DFT results

Within DFT (r2SCAN), Pt3Zn4 (R-3m) (remark: metallic, and in good metals electrons carry most of the heat) is found to have a bulk over shear modulus of 4.45, a longitudinal sound speed of 3.93 km/s, a transverse sound speed of 1.63 km/s, a mean sound speed of 1.85 km/s, a Debye temperature of 221 K and a minimum lattice thermal conductivity of 0.65 W/(m K).
HfPd2Zn2 (C2/c) was studied in DFT (r2SCAN), where its states at the Fermi level per eV per atom of its element (Hf 5d) equals 0.72, its states at the Fermi level per eV per atom of its element (Pd 4d) equals 0.18 and its states at the Fermi level per eV per atom of its element (Zn 3d) equals 0.008.
Within DFT (r2SCAN), LiBeBO3 (P-1) is found to have an electrons per atom (filled shells, B 2p) of 1.1, a band centre from the valence band top (filled shells, B 2p) of -4.22 eV, an electrons per atom (filled shells, O 2p) of 5.0 and a band centre from the valence band top (filled shells, O 2p) of -2.50 eV.
Within AM05, Ba2GdInTe5 (Cmc21) is found to have a net magnetic moment of 0.78 μB per atom.
CoGa2Se4 (I-42m) ((001) biaxial strain, ε = +1.5%) was studied in HISS, where its calculated band gap equals 2.70 eV.
Within HSE06+SOC, conduction-band electrons in Ca2NH (Fd-3m) is found to have a Seebeck coefficient at 300 K (doping 1e+18 per cm³) of -528 μV/K, a Seebeck coefficient at 300 K (doping 1e+19 per cm³) of -332 μV/K, a Seebeck coefficient at 300 K (doping 1e+20 per cm³) of -150 μV/K and a Seebeck coefficient at 300 K (doping 1e+21 per cm³) of -48 μV/K.
Within DFT (r2SCAN), VRhIr4 (Cmmm) is found to have a mean Bader charge (V) of 1.39 e, a mean Bader charge (Rh) of -0.17 e and a mean Bader charge (Ir) of -0.30 e.
Within r²SCAN+rVV10, Sn2S3 (P21/m) (absolute temperature 300 K) is found to have a lattice thermal conductivity (a) of 1.2 W/(m K), a lattice thermal conductivity (b) of 4.2 W/(m K) and a lattice thermal conductivity (c) of 1.7 W/(m K).
Within r²SCAN+rVV10, HgPu2Br6 (C2/m) is found to have a hole mass (along c) of 2.7 m_e, a hole mass (along b) of 4.5 m_e and a hole mass (normal to the bc plane) of 5.4 m_e.
Within Boltzmann equation in PET-MAD, on a structure that the potential relaxed and DFT didn't, CuSi2BAs4 (I-4) (temperature: 300) is found to have a share of the lattice thermal conductivity that is tunnelling between modes at 300 K by the Boltzmann equation in a learned potential of 0.34 %, a share of the heat-carrying phonons' scattering that is by four-phonon collisions at 300 K by the Boltzmann equation in a learned potential of 9.1 %, a free path beyond which half of the heat is carried at 300 K by the Boltzmann equation in a learned potential of 253.7 nm, a lattice thermal conductivity along a at 300 K by the Boltzmann equation in a learned potential of 27.86 W/(m K), a lattice thermal conductivity along b at 300 K by the Boltzmann equation in a learned potential of 27.86 W/(m K) and a lattice thermal conductivity along c at 300 K by the Boltzmann equation in a learned potential of 22.58 W/(m K).
Fe5Rh (C2/m) was studied in DFT (r2SCAN), where its site moments (Rh) equals 0.90 μB.
CsNaPuCl6 (P-31c) was studied in r²SCAN+rVV10, where its hole mass (in the ab plane) equals 9.1 m_e.
ordered Rb0.5K0.5O3 (C2/m) was studied in hybrid DFT (HSE06), where its calculated band gap equals 1.37 eV.
Within r²SCAN with HSE06 band edges, P on Si's site in Ba3CaSi2 (Ibam) (in the growth that favours it most) (remark: further charges may be stable) is found to have a formation energy with Fermi level in mid gap of -0.01 eV.
Within DFT-PBEsol, Sc2TiSe4 (Cmmm) (on the lattice of Sc2HfSe4) is found to have a mean distance to the nearest neighbour of 2.640 Å and a mean distance from the Ti site to its 6 nearest neighbours of 2.636 Å.
Within vdW-DF-C09, Mg5ZnSe2Te4 (P3m1) is found to have a volume of 30.2 Å³ per atom.
BaPt2O4 (I41/a) was studied in DFT (r2SCAN), where its colour CIELAB (L*) equals 32, its colour CIELAB (a*) equals -2, its colour CIELAB (b*) equals -24 and its colour CIELAB (C*) equals 24.
Within DFT (r2SCAN), RhCu3 (Pmm2) (remark: doubtful) is found to have a mean Fermi velocity of 3.772 10⁵ m/s.
Within r²SCAN+rVV10 shifted to the HSE06 gap, HgSe (Pnma) is found to have a refractive index at 589 nm (along a) of 3.38, a refractive index at 589 nm (along b) of 3.47 and a refractive index at 589 nm (along c) of 3.48. Experimentally, HgSe (F-43m) has a refractive index of 3.46 (at 589 nm).
Within DFT (LDA), Hf2TaS5Te (P3m1) ((0001) biaxial strain, ε = +1.6%) is found to have a density of states within about 0.2 eV of the Fermi level of 0.398 states/eV per atom.
Within DFT (r2SCAN), NaYP2O7 (P21) is found to have a powder d of 0.50 pm/V, a largest d with pump and harmonic polarised alike of 0.87 pm/V and a Miller ratio of 0.144 pm/V.
Within r²SCAN+U, K3FeO4 (Pnma) is found to have a mean electron effective mass of 18.00 electron masses.
Within SevenNet-0 (machine-learned potential), Y5Mo2O12 (C2/m) (uniaxial strain ε = +1.5% along [100]) is found to have an energy relative to the unstrained cell of 1.699 meV/atom and a uniaxial stress, positive in tension of 2.671 GPa.
Mo3Ag (Cmmm) was studied in SCAN, where its volume equals 15.9 Å³ per atom.
ordered Rb0.5K0.5CO (Cmcm) was studied in TASK (remark: doubtful), where its hole mass (harmonic mean over directions) equals 3.327 m_e.
SrAlSbO5 (C2/c) was studied in r²SCAN+SOC, where its valence spin splitting equals 0.00 meV, its valence spin splitting coefficient α equals 0.00 eV Å, its conduction spin splitting equals 0.00 meV and its conduction spin splitting coefficient α equals 0.00 eV Å.
Zr6SnO2F22 (P63mc) was studied in DFT (r2SCAN), where its nearest neighbours (Zr–O) equals 2.05 Å, its nearest neighbours (Zr–F) equals 2.07 Å, its nearest neighbours (Sn–F) equals 2.34 Å and its nearest neighbours (F–F) equals 2.41 Å.
Sm4O4Se3 (Amm2) was studied in DFT (r2SCAN) (remark: signs depend on the cell's orientation), where its piezoelectric stress coefficient (e15) equals 1.35 C/m², its piezoelectric stress coefficient (e24) equals -0.04 C/m², its piezoelectric stress coefficient (e31) equals 0.16 C/m², its piezoelectric stress coefficient (e32) equals -0.08 C/m² and its piezoelectric stress coefficient (e33) equals 0.03 C/m².
Within DFT (r2SCAN), Hf2AuSi2 (P4/mbm) is found to have a mean Bader charge (Hf) of 1.52 e, a mean Bader charge (Au) of -1.24 e and a mean Bader charge (Si) of -0.89 e.
ZnCoF6 (R-3) was studied in r²SCAN+U, where its net magnetic moment equals 0.00 μB per atom.
Within DFT-PBEsol, Mn2Pd3Al (P4mm) (magnetic ordering: ferromagnetic) is found to have a formation energy of -0.26 eV per atom.
Within DFT (r2SCAN), Sc6CuSb2 (P-62m) is found to have a magnetisation of 0.31 T and a spin polarisation at Fermi level of 34 %.